Computed values

Q: What does r²SCAN give for Ba1 Sn4 Zn1 [Cmcm]?
A: The mean Bader charge (Ba) is 1.26 e, the mean Bader charge (Zn) is 0.03 e and the mean Bader charge (Sn) is -0.32 e.

Q: What does r²SCAN give for F7 K3 Se1 [P4/mbm]?
A: The mean Bader charge (K) is 0.91 e, the mean Bader charge (Se) is 2.32 e and the mean Bader charge (F) is -0.72 e.